Calculated properties

DFT (r2SCAN) run on hexagonal Lu₅Ir₃ (space group No. 193) finished: modulus of rigidity = 37.0 GPa, Young's modulus E = 99.3 GPa, lateral contraction ratio ν = 0.34, ρ = 14 g/cm^3, bulk modulus −V(∂P/∂V) = 103 GPa, universal anisotropy = 0.13
hybrid DFT (HSE06) run on triclinic UH₁₂C₈O₆ (space group No. 2) finished: calculated Eg = 4.46 eV
DFT (r2SCAN) run on CaLuO(BO3) (space group Pnma), at 600 K finished: phonon thermal conductivity along the a axis = 1.1 W/(m·K), lattice thermal conductivity κl in the b direction = 2.2 W/(m·K), lattice thermal conductivity along [001] = 1.7 W/(m·K)
DFT (r2SCAN) run on Na2PtS3 (space group C2/m) finished: hull distance = 0.0 meV atom⁻¹, crystal binding energy relative to isolated atoms = 3.67 eV atom⁻¹, ρ = 4.87 g/cm^3, ΔEf with SOC = -0.888 eV atom⁻¹
DFT (r2SCAN) run on hexagonal Ca₃PdIn₃Ge₂ (space group No. 189) finished: C11 = 112 GPa, C12 = 29.3 GPa, C13 = 43.5 GPa, C33 = 101 GPa, C44 = 52.0 GPa
DFT (r2SCAN) run on TiTa2Fe8Al (space group P3m1) finished: magnitude of the spin contribution to the titanium magnetic moment in the presence of SOC = 0.83 Bohr magnetons, magnitude of the spin contribution to the tantalum magnetic moment in the presence of SOC = 0.63 Bohr magnetons, magnitude of the spin contribution to the iron magnetic moment in the presence of SOC = 2.37 Bohr magnetons, net spin magnetisation including spin-orbit coupling = 15.09 μB per formula unit
Boltzmann equation in r2SCAN+rVV10 run on Cs2PtS2 (space group Immm) finished: Wigner coherence term as a fraction of the total lattice thermal conductivity at room temperature (r2SCAN, Boltzmann transport) = 1.38 %, ratio of κL in the most conductive direction to that in the least conductive at room temperature (Boltzmann transport, r²SCAN) = 4.98, minimum over directions of the lattice thermal conductivity κl at room temperature from r2SCAN Boltzmann transport = 2.01 W/(m·K), average frequency-normalised phonon linewidth at room temperature (Boltzmann transport, r2SCAN) = 1.71 %, orientation-averaged phonon thermal conductivity at room temperature from r²SCAN Boltzmann transport calculations = 4.76 W/(m·K)
r2SCAN+rVV10 run on tetragonal SrCaTe₄ (space group No. 125) finished: E_f = -1.29 eV atom⁻¹
DFT (r2SCAN) run on tetragonal Li₂PuPN (space group No. 140) finished: mean atomic volume = 14.9 Å^3/atom
DFT (r2SCAN) run on K2Sn(OH)6 (space group R-3) finished: C15 = -3.4 GPa
r2SCAN+rVV10 run on amorphous antimony-tellurium-selenium (40 at.% Sb, 26 at.% Te and 34 at.% Se) (remark: a learned potential made the glass) finished: mass density = 5.49 g/cm^3
r2SCAN+rVV10 run on hexagonal Y₆PdBi₂ (space group No. 189) finished: yttrium 4d density of states at the Fermi energy per eV per yttrium atom = 0.73, palladium 4d density of states at the Fermi energy per eV per palladium atom = 0.11, bismuth 6s density of states at the Fermi energy per eV per bismuth atom = 0.013, bismuth 6p density of states at the Fermi energy per eV per bismuth atom = 0.084
r2SCAN+rVV10 run on triclinic C₁₄H₃₂Gd₂O₂₈ (space group No. 2) finished: calculated Eg = 4.32 eV
r2SCAN+U run on orthorhombic Na₂Li₃FeO₄ (space group No. 58) finished: hull distance = 0.0 meV atom⁻¹, ρ = 2.90 g/cm^3
DFT (r2SCAN) run on tetragonal Sr₂CaPt₄Sb₃ (space group No. 115) finished: ρ = 9.50 g/cm^3
r2SCAN+rVV10 run on rhombohedral Bi₂SbAs (space group No. 160) finished: bulk modulus K = 32 GPa
DFT (r2SCAN) run on Ta5Mo3 (space group P2/m) finished: ρλ along the worst axis = 10.2 ×10⁻¹⁶ Ω m²
DD-RSH-CAM run on triclinic YVS₄ (space group No. 2), at 3 gigapascals finished: calculated Eg = 2.55 eV
hybrid DFT (HSE06) run on trigonal K₃ErV₂O₈ (space group No. 164), negative charge carriers (e⁻) finished: maximum PF/τ at room temperature = 10 ×10¹⁰ W/(m K² s), maximum PF/τ at 600 K = 23 ×10¹⁰ W/(m K² s), maximum PF/τ at 900 K = 31 ×10¹⁰ W/(m K² s)
r2SCAN+rVV10 run on orthorhombic SrIn₄Se₇ (space group No. 31) finished: hull distance = 67 meV atom⁻¹, crystal binding energy relative to isolated atoms = 3.54 eV atom⁻¹, ρ = 5.01 g/cm^3
hybrid DFT (HSE06) run on monoclinic Cu₂Al₂Te₃Se (space group No. 5), fluorine on the tellurium site, 2a site at (0, 0.74, 0) finished: ε(+1/-1) − Ev = 1.16 eV, Ec − ε(+1/-1) = 0.88 eV
DFT (r2SCAN) run on PdV2O6 (space group C2/c), at 600 K finished: cubic force at classical thermal amplitudes (% of harmonic) = 21, four-phonon scattering as a percentage of all scattering of heat-carrying phonons = 34, percentage of lattice thermal conductivity from wave-like tunnelling = 31
DFT (r2SCAN) run on rhombohedral In₅Bi (space group No. 155) finished: interband ε2 at 3 eV = 6.5, interband ε2 at 5 eV = 1.6
DFT (PBEsol) run on Sc2InGaN4 (space group Pm) finished: mean atomic volume = 13.7 Å^3/atom
DFT (r2SCAN) run on tetragonal Sr₂Au₄In₂Al (space group No. 139) finished: wavelength of the reflectance dip = 460 nm, reflectance R(λ_dip) = 58 %
DFT (r2SCAN) run on orthorhombic Ti₃AuAl₂ (space group No. 65) (remark: metallic, and in good metals electrons carry most of the heat) finished: ratio of bulk modulus to shear modulus = 1.89, longitudinal elastic wave velocity (vl) = 5.72 km s⁻¹, sound velocity vT (shear mode) = 3.19 km s⁻¹, mean sound speed = 3.55 km s⁻¹, TD = 416 K, κL,min = 1.0 W/(m·K)
r2SCAN+rVV10 run on C16H14CdN4O2Se2 (space group P21/c) finished: ∂Eg/∂p = -106 meV/GPa, calculated volume deformation potential of the band gap aV = 1.07 eV, calculated direct band gap deformation potential ∂Eg,dir/∂ln V = 0.82 eV, bulk modulus −V(∂P/∂V) = 10.1 GPa
DFT (r2SCAN) run on cubic CaMg₃ (space group No. 225) finished: plasma frequency ωp = 5.09 eV, √⟨v_F²⟩ = 7.41 ×10⁵ m/s, product of electrical resistivity ρ and carrier mean free path λ = 14.8 ×10⁻¹⁶ Ω m²
DFT (r2SCAN) run on monoclinic Li₃SmY₂S₆ (space group No. 12) finished: Li–S nearest-neighbor distance = 2.69 Å, Y–S nearest-neighbor distance = 2.74 Å, Sm–S nearest-neighbor distance = 2.78 Å
DD-RSH-CAM run on orthorhombic MgAl₂S₄ (space group No. 62), hydrogen in an interstitial position finished: ε(+1/-1) − Ev = 2.79 eV, Ec − ε(+1/-1) = 1.94 eV
hybrid DFT (HSE06) run on rhombohedral Ba₃SmInS₆ (space group No. 167) finished: high-frequency dielectric constant ε∞ = 5.27, index of refraction = 2.29, n_max − n_min = 0.124, sub-bandgap reflectance = 0.154, electronic polarizability volume = 41.3 Å³ per formula unit
DFT (r2SCAN) run on orthorhombic RbHg(OCN)₃ (space group No. 62) finished: mean net atomic charge of Rb from Bader analysis = 0.91 e, mean net atomic charge of Hg from Bader analysis = 1.08 e, mean net atomic charge of C from Bader analysis = 2.03 e, mean net atomic charge of O from Bader analysis = -1.26 e, mean net atomic charge of N from Bader analysis = -1.43 e